Simulation summary

| formula | symmetry | system | theory | remark | result |
|---|---|---|---|---|---|
| SrTa2O6 (strontium metatantalate) | No. 162 | negative charge carriers (e⁻) | HSE06 + spin-orbit coupling | - | Seebeck coefficient at 900 K (doping 1e+18 per cm³) -852 μV/K; Seebeck coefficient at 900 K (doping 1e+19 per cm³) -653 μV/K; Seebeck coefficient at 900 K (doping 1e+20 per cm³) -456 μV/K; Seebeck coefficient at 900 K (doping 1e+21 per cm³) -262 μV/K |
| alpha-copper indium selenide | - | F(Se), in the growth that favours it most | r2SCAN with HSE06 band edges | further charges may be stable | formation energy with Fermi level in mid gap 1.02 eV |
| AgTaF6 (silver hexafluorotantalate) | No. 148 | negative charge carriers (e⁻) | r2SCAN + spin-orbit coupling | The electrons are so heavy that they may hop rather than move in bands, which the calculation assumes | highest power factor over relaxation time (300 K) 9.7 ×10¹⁰ W/(m K² s); highest power factor over relaxation time (600 K) 8.8 ×10¹⁰ W/(m K² s); highest power factor over relaxation time (900 K) 6.9 ×10¹⁰ W/(m K² s) |
| SrZnFeP2O8 | No. 2 | - | r2SCAN+U | - | shear modulus 40.9 GPa; Young's modulus 106 GPa; Poisson ratio 0.30; density 4.25 g/cm³; hydrostatic bulk modulus 86.4 GPa; universal anisotropy index 0.49 |
| Sn5InSe6 | No. 12 | - | r2SCAN+rVV10 | - | resistivity times mean free path along worst axis 40.9 ×10⁻¹⁶ Ω m² |
| ZnZr4Mg | No. 123 | - | r2SCAN meta-GGA | - | nearest neighbours (Zr–Zn) 2.90 Å; nearest neighbours (Zr–Zr) 3.15 Å; nearest neighbours (Mg–Mg) 3.21 Å |
| Au8Pd | No. 139 | - | r2SCAN meta-GGA | - | formation energy -0.04 eV/atom |
| GaKTe2 | No. 140 | - | BEEF-vdW | - | lowest optical phonon at the zone centre (negative if imaginary) 50.05 cm⁻¹ |
| Al4As2O9 | No. 55 | - | r2SCAN meta-GGA | - | magnetic moment 0.00 μB/atom |
| NiTaP2 | No. 62 | - | r2SCAN + spin-orbit coupling | The undoped crystal's own electrons and holes change the coefficient by 10 μV/K or more up to 10²¹ per cm³ at 300 K, up to 10²¹ at 600 K and up to 10²¹ at 900 K, and the second set's often at heavier doping and lower temperature too. Those values hang on the overlap, and on giving electrons and holes the same relaxation time. r2SCAN can close a real gap | undoped conductivity over relaxation time (300 K) 160 ×10¹⁸ per Ω m s; undoped conductivity over relaxation time (600 K) 160 ×10¹⁸ per Ω m s; undoped conductivity over relaxation time (900 K) 160 ×10¹⁸ per Ω m s |
| Ag2SiTe3 | No. 36 | temperature: 600, bands: hse06, carriers: holes, doping: 19 | phonons at Γ and the response to a field (r2SCAN+rVV10) | - | static permittivity, as AMSET was given it 12.0; polar phonon's effective energy 20 meV |
| C12H10Cl2N2Zn | P-1 | - | r2SCAN+rVV10 | - | electron mass (at 12° from b) 3.0 m_e; electron mass (at 10° from a) 5.5 m_e; electron mass (at 10° from the normal to the ab plane) 13 m_e |